DFT results

Calculations on BaZn2Sn2 [P4/nmm] with the Boltzmann equation for a metal (r2SCAN, scaled by Ziman's formula, with PBEsol's spin-orbit correction) yield a phonon-limited resistivity at 77 K by Ziman's formula in r2SCAN, with any correction for spin-orbit coupling of 5.11 μΩ cm.